Simulation summary

With PET-MAD-S 1.6 (machine-learned potential), we obtain for Al4GaNPAs3 [Cm] a formation energy per atom of -0.58 eV/atom.
With r²SCAN, we obtain for KSb(CO3)2 [C2/c] a formation energy per atom of -1.53 eV/atom.
Calculations on Mo2AlN [P-6m2] with AM05 (remark: doubtful: it includes the strain energy of another functional's geometry) yield a formation energy per atom of -0.42 eV/atom.
With r²SCAN, we obtain for Ac2Ta2O7Cl2 [C2/m] a formation energy per atom of -3.31 eV/atom.